DFT results

PBEsol predicts that the (110) face of CoNi (space group P4/mmm, No. 123) (3.5 Å slab) has a surface energy of 2.78 J/m2.